Computed values

LaCu2 (P6/mmm) (on the lattice of LaGa2) was studied in DFT-PBEsol, where its average DOS within approximately ±0.2 eV of the Fermi level equals 0.725 states/eV per atom, its ⟨vF⟩ equals 4.434 10⁵ m/s, its arithmetic mean of the Voigt and Reuss shear moduli equals 6.06 GPa, its E_VRH equals 17.33 GPa, its C11 equals 64.70 GPa and its C12 equals 58.66 GPa.

Within LAK, RuWN (P4/nmm, no. 129) (at the lattice parameters of ZrWN) is found to have an average DOS within approximately ±0.2 eV of the Fermi level of 0.908 states/eV per atom.

The (11-20) surface of TaPbS2 (P63/mmc) (8.4 Å film) was studied in DFT-PBEsol (remark: doubtful), where its average DOS within approximately ±0.2 eV of the Fermi level equals 0.569 states/eV per atom.

Within BLYP, A15 V3Co is found to have an average DOS within approximately ±0.2 eV of the Fermi level of 0.899 states/eV per atom.

Within PBEsol+SOC, rock-salt ZrC (Fm-3m) is found to have an average DOS within approximately ±0.2 eV of the Fermi level of 0.149 states/eV per atom.

WRuSi (F-43m, no. 216) was studied in DFT-PBE (remark: doubtful), where its average DOS within approximately ±0.2 eV of the Fermi level equals 0.080 states/eV per atom.

Within WC, TaVCN (P-6m2, no. 187) is found to have an average DOS within approximately ±0.2 eV of the Fermi level of 0.482 states/eV per atom and a ⟨vF⟩ of 4.694 10⁵ m/s.

Ti (P6/mmm) (at 12 GPa) was studied in DFT-PBEsol (remark: doubtful: the average over energy may be far from the value at the Fermi level itself, and can even change the other way), where its average DOS within approximately ±0.2 eV of the Fermi level equals 0.920 states/eV per atom.

NbTa2VC4 (P4/mmm, no. 123) (at the lattice parameters of HfTa2VC4) was studied in SCAN, where its average DOS within approximately ±0.2 eV of the Fermi level equals 0.454 states/eV per atom.

WSi2C3 (I-4m2, no. 119) was studied in DFT-PBEsol, where its average DOS within approximately ±0.2 eV of the Fermi level equals 0.542 states/eV per atom, its arithmetic mean of the Voigt and Reuss shear moduli equals 87.42 GPa, its E_VRH equals 232.3 GPa, its C11 equals 377.6 GPa, its C12 equals 106.4 GPa and its C13 equals 173.9 GPa.

Within PBE+SOC, TiRu3 (I4/mmm, no. 139) is found to have an average DOS within approximately ±0.2 eV of the Fermi level of 1.268 states/eV per atom and a ⟨vF⟩ of 3.283 10⁵ m/s.

Within DFT-r2SCAN, HfTaCN (P4/mmm, no. 123) is found to have an average DOS within approximately ±0.2 eV of the Fermi level of 0.311 states/eV per atom, a ⟨vF⟩ of 9.238 10⁵ m/s, a polarization-averaged intraband plasma energy of 8.061 eV, a Drude ħω_p (ab-plane component) of 8.067 eV, an ωp ∥ c of 8.048 eV and an orientation-averaged ρλ product of 7.382 10⁻¹⁶ Ω m².

Within WC, LaPt2 (Fd-3m) (on the lattice of YPt2) is found to have an average DOS within approximately ±0.2 eV of the Fermi level of 0.366 states/eV per atom.

Within revPBE, ordered Ta0.25Nb0.75 (Pm-3n, no. 223) (at the lattice parameters of TaMo3) is found to have an average DOS within approximately ±0.2 eV of the Fermi level of 1.288 states/eV per atom.

TiW2 (P-3m1) was studied in DFT-r2SCAN, where its average DOS within approximately ±0.2 eV of the Fermi level equals 0.984 states/eV per atom, its ⟨vF⟩ equals 3.747 10⁵ m/s, its arithmetic mean of the Voigt and Reuss shear moduli equals 87.69 GPa, its E_VRH equals 234.4 GPa, its C11 equals 349.4 GPa and its C12 equals 192.5 GPa.

V2S5 (vanadium pentasulfide) (Cmmm, no. 65) (under an applied pressure of 1.5 GPa) was studied in DFT-r2SCAN, where its average DOS within approximately ±0.2 eV of the Fermi level equals 0.411 states/eV per atom, its spin polarization near the Fermi level equals 51.94 % and its largest on-site spin moment equals 1.060 μ_B.

CaCu5 (P6/mmm, no. 191) was studied in PW91, where its average DOS within approximately ±0.2 eV of the Fermi level equals 0.427 states/eV per atom.

Within SCAN, ordered Ta0.5Nb0.5Ru3 (P4/mmm, no. 123) (+1.5% [100] uniaxial strain, lateral dimensions fixed) is found to have an average DOS within approximately ±0.2 eV of the Fermi level of 1.134 states/eV per atom.

Ti3AlC (Pm-3m, no. 221) was studied in DFT (LDA), where its average DOS within approximately ±0.2 eV of the Fermi level equals 0.567 states/eV per atom.

IrPtAl2 (P4/mmm, no. 123) was studied in RPBE, where its average DOS within approximately ±0.2 eV of the Fermi level equals 0.242 states/eV per atom and its ⟨vF⟩ equals 8.581 10⁵ m/s.

Within DFT-r2SCAN, LuS (lutetium monosulfide) (Fm-3m, no. 225) (at the lattice parameters of LaS) is found to have an average DOS within approximately ±0.2 eV of the Fermi level of 0.613 states/eV per atom, a ⟨vF⟩ of 6.835 10⁵ m/s, an arithmetic mean of the Voigt and Reuss shear moduli of 5.66 GPa, an E_VRH of 15.33 GPa, a C11 of 33.62 GPa and a C12 of 9.68 GPa.

Within PBE+D3(BJ), GaAlSb2 (R-3m) is found to have an average DOS within approximately ±0.2 eV of the Fermi level of 0.552 states/eV per atom and a ⟨vF⟩ of 8.740 10⁵ m/s.

Within AM05, AlB2-type HfB2 (P6/mmm) is found to have an average DOS within approximately ±0.2 eV of the Fermi level of 0.101 states/eV per atom.

Within DFT-PBE, Au2BiSn (P-6m2) is found to have an average DOS within approximately ±0.2 eV of the Fermi level of 0.460 states/eV per atom.